First-principles data

Q: What does r2SCAN give for TbNi2Al3 (P6/mmm)?
A: The formation energy is -0.7 eV/atom.

Task: estimate the optB86b-vdW result for CoAuIn3 (P3m1).
Answer: formation energy 0.0 eV/atom